| Compound | Symmetry | Method | Result |
|---|---|---|---|
| monoclinic Ge2 Sb2 Te5 | No. 8 | PBEsol | volume of the conventional unit cell 535.8 Å³; number of formula units Z 2 |
| orthorhombic intermetallic CaIrRh | No. 74 | MS-B86bl | unit-cell volume 213.5 Å³; number of atoms in the cell 12 |
| CdAl2S2O2 | Imma | r2SCAN | unit cell volume 399.7 Å³; number of formula units Z 4 |
| monoclinic Bi1 Si1 Te3 | No. 11 | rev-vdW-DF2 | unit cell volume (Z = 2) 307.3 Å³; volume per atom 30.73 Å³ |